Simulation summary

Hf$_3$Ti$_2$NbCoSb$_2$ (Amm2, orthorhombic); PBEsol+DMFT; electronic heat capacity coefficient γ: 15.993 mJ/(mol K²)
AgGa$_5$S$_8$ (P-42m, tetragonal); DFT (r2SCAN); vibrational entropy (50 K): 49 J/(mol K); vibrational entropy (100 K): 137 J/(mol K); vibrational entropy (200 K): 295 J/(mol K); vibrational entropy (298 K): 413 J/(mol K); vibrational entropy (600 K): 643 J/(mol K); vibrational entropy (1000 K): 818 J/(mol K)
Sm$_2$MnGa$_6$ (Fm-3m, cubic); DFT (r2SCAN); vibrational entropy (50 K): 32.4 J/(mol K); vibrational entropy (100 K): 113.4 J/(mol K); vibrational entropy (200 K): 239.4 J/(mol K); vibrational entropy (298 K): 323.1 J/(mol K); vibrational entropy (600 K): 476.1 J/(mol K); vibrational entropy (1000 K): 590.4 J/(mol K)
TiAu$_2$Zn$_2$ (Cmcm, orthorhombic); DFT (r2SCAN); energy above hull: 40 meV/atom; cohesive energy: 3.19 eV/atom; states at Fermi level: 0.43 per eV per atom; unenhanced Sommerfeld coefficient: 5.10 mJ/(mol K²); density: 12 g/cm³; formation energy with spin-orbit coupling: -0.320 eV/atom
Sr$_3$P$_3$N$_7$ (P2/c, monoclinic); DFT (r2SCAN); isochoric heat capacity (50 K): 36 J/(mol K); isochoric heat capacity (100 K): 91 J/(mol K); isochoric heat capacity (200 K): 164 J/(mol K); isochoric heat capacity (298 K): 212 J/(mol K); isochoric heat capacity (600 K): 281 J/(mol K); isochoric heat capacity (1000 K): 307 J/(mol K)
TiSbPoO6 (P312); DFT (r2SCAN); energy above hull: 151 meV/atom; cohesive energy: 4.76 eV/atom; states at Fermi level: 0.21 per eV per atom; unenhanced Sommerfeld coefficient: 4.41 mJ/(mol K²); density: 6.85 g/cm³; formation energy with spin-orbit coupling: -1.771 eV/atom
Fe$_2$Ir (Cmcm, orthorhombic), (0 0 1) facet, 10.1 Å film; PBEsol+DMFT (remark: not the ground state); electronic heat capacity coefficient γ: 30.57 mJ/(mol K²)
TaNbIr6 (P-6m2); PBEsol+DMFT; electronic heat capacity coefficient γ: 6.520 mJ/(mol K²)